Simulation summary

According to DFT (r2SCAN), Ca2Ni6SiP (R-3m) has an average Bader charge of Ca of 1.41 e, an average Bader charge of Ni of -0.38 e, an average Bader charge of Si of 0.16 e and an average Bader charge of P of -0.70 e.
At the r2SCAN+rVV10 with HSE06 band edges level, S incorporated on the Cl sublattice (SCl) in rubidium platinum chloride (Rb2PtCl6) (Fm-3m) (in the growth regime where the defect forms most readily) shows a defect formation energy ΔHD,q (q = +1, EF = EV) of 1.08 eV, a defect formation energy ΔHD,q (q = 0, EF = EV) of 2.11 eV and a defect formation energy ΔHD,q (q = -1, EF = EV) of 5.00 eV.
At the DFT (r2SCAN) level, intermetallic Ni4Zn (R-3m) shows an average Bader charge of Ni of -0.04 e and an average Bader charge of Zn of 0.17 e.
According to DFT (r2SCAN), PtB2O4 (C2/c) has a volume of 9.0 Å^3/atom.